1. Ni<sub>4</sub>LaSi<sub>4</sub> in I4/m: r²SCAN quadrupole coupling size (Ni) 2.38 MHz, highest NQR line (Ni) 1.35 MHz, field gradient Vzz (Si) -2.44 ×10²¹ V/m², field gradient's asymmetry (Si) 0.69
2. Mg<sub>2</sub>RbCs<sub>2</sub>Br<sub>7</sub> in I4/mmm: r2SCAN+rVV10 quadrupole coupling size (Rb) 0.979 MHz, highest NQR line (Rb) 0.489 MHz, field gradient Vzz (Mg) -0.37 ×10²¹ V/m², field gradient's asymmetry (Mg) 0.00, quadrupole coupling size (Mg) 1.80 MHz, highest NQR line (Mg) 0.540 MHz
3. RhZnCuO<sub>4</sub> in Imma: r2SCAN+U quadrupole coupling size (Zn) 1.54 MHz, highest NQR line (Zn) 0.436 MHz, field gradient Vzz (Rh) 8.16 ×10²¹ V/m², field gradient's asymmetry (Rh) 0.93
4. C<sub>16</sub>H<sub>24</sub>Mn<sub>2</sub>N<sub>2</sub>O<sub>10</sub> in P-1: r2SCAN+rVV10 quadrupole coupling size (Mn) 46.9 MHz, highest NQR line (Mn) 14.1 MHz
5. AlZn<sub>2</sub>AgS<sub>4</sub> in I-42m: r²SCAN quadrupole coupling size (S) 7.38 MHz, highest NQR line (S) 3.69 MHz
6. InPd<sub>2</sub>Y<sub>4</sub>Ge<sub>4</sub> in C2/m: r²SCAN quadrupole coupling size (In) 125 MHz, highest NQR line (In) 20.5 MHz
7. AlPdSc in P-62m: r²SCAN quadrupole coupling size (Al) 4.29 MHz, highest NQR line (Al) 1.25 MHz
8. ScHfZn3 in Cmcm: r²SCAN quadrupole coupling size (Hf) 1773 MHz, highest NQR line (Hf) 378 MHz
9. PdRbCsI<sub>4</sub> in Pmmm: r2SCAN+rVV10 quadrupole coupling size (Rb) 4.20 MHz, highest NQR line (Rb) 2.31 MHz, field gradient Vzz (I) 53.7 ×10²¹ V/m², field gradient's asymmetry (I) 0.18, quadrupole coupling size (I) 893 MHz, highest NQR line (I) 266 MHz
10. Sc2Ru5GeSi2 in P4/mbm: r²SCAN quadrupole coupling size (Ge) 36.9 MHz, highest NQR line (Ge) 6.16 MHz, field gradient Vzz (Si) -0.53 ×10²¹ V/m², field gradient's asymmetry (Si) 0.62
11. LaYGaGe in Amm2: r²SCAN quadrupole coupling size (Ge) 23.6 MHz, highest NQR line (Ge) 3.62 MHz
12. AlCuGeS<sub>4</sub> in I-4: r²SCAN quadrupole coupling size (Al) 0.303 MHz, highest NQR line (Al) 0.091 MHz, field gradient Vzz (Ge) -0.37 ×10²¹ V/m², field gradient's asymmetry (Ge) 0.00, quadrupole coupling size (Ge) 1.76 MHz, highest NQR line (Ge) 0.294 MHz
13. Pd<sub>2</sub>BaH<sub>4</sub> in I4<sub>1</sub>/a: r²SCAN quadrupole coupling size (Pd) 124 MHz, highest NQR line (Pd) 36.9 MHz, field gradient Vzz (H) 0.73 ×10²¹ V/m², field gradient's asymmetry (H) 0.59, quadrupole coupling size (H) 0.051 MHz, highest NQR line (H) 0.046 MHz
14. Bi<sub>2</sub>NbZr<sub>8</sub> in C2/m: r²SCAN quadrupole coupling size (Bi) 102 MHz, highest NQR line (Bi) 16.6 MHz
15. C<sub>30</sub>H<sub>30</sub>Gd<sub>2</sub>N<sub>2</sub>O<sub>16</sub> in P-1: r2SCAN+rVV10 quadrupole coupling size (Gd) 159 MHz, highest NQR line (Gd) 90.7 MHz
16. Ga<sub>2</sub>Ru<sub>2</sub>BaB in P4/mmm: r²SCAN quadrupole coupling size (Ru) 83.9 MHz, highest NQR line (Ru) 22.9 MHz, field gradient Vzz (Ga) 1.25 ×10²¹ V/m², field gradient's asymmetry (Ga) 0.00, quadrupole coupling size (Ga) 5.17 MHz, highest NQR line (Ga) 2.59 MHz
17. TaTiSi in Fddd: r²SCAN quadrupole coupling size (Ta) 354 MHz, highest NQR line (Ta) 69.5 MHz, field gradient Vzz (Si) 4.06 ×10²¹ V/m², field gradient's asymmetry (Si) 0.31
18. MoNbTaTi in Imm2: r²SCAN quadrupole coupling size (Ta) 803 MHz, highest NQR line (Ta) 169 MHz, field gradient Vzz (Nb) -4.71 ×10²¹ V/m², field gradient's asymmetry (Nb) 0.60, quadrupole coupling size (Nb) 36.4 MHz, highest NQR line (Nb) 5.89 MHz
19. BaOCNI in Pnma: r²SCAN quadrupole coupling size (N) 0.449 MHz, highest NQR line (N) 0.360 MHz, field gradient Vzz (I) -3.30 ×10²¹ V/m², field gradient's asymmetry (I) 0.28, quadrupole coupling size (I) 54.9 MHz, highest NQR line (I) 16.2 MHz
20. Ir<sub>2</sub>CaGeSi in I4mm: r²SCAN quadrupole coupling size (Ge) 4.36 MHz, highest NQR line (Ge) 0.726 MHz, field gradient Vzz (Si) 2.02 ×10²¹ V/m², field gradient's asymmetry (Si) 0.00
21. Rb2CaHf3O8 in R3m: r²SCAN quadrupole coupling size (Hf) 2714 MHz, highest NQR line (Hf) 579 MHz
22. Mg2NbPd8 in C2/m: r²SCAN quadrupole coupling size (Nb) 9.66 MHz, highest NQR line (Nb) 1.58 MHz
23. CaGeF<sub>6</sub> in P312: r²SCAN quadrupole coupling size (Ge) 3.23 MHz, highest NQR line (Ge) 0.538 MHz, field gradient Vzz (F) 14.0 ×10²¹ V/m², field gradient's asymmetry (F) 0.10
24. Al<sub>5</sub>NiZr<sub>2</sub> in Pbam: r²SCAN quadrupole coupling size (Ni) 12.1 MHz, highest NQR line (Ni) 6.06 MHz